At the r2SCAN level, SrSc3As3 [#123] (remark: the magnetic order is undecided) shows a total spin moment of 0.6 μB/formula unit.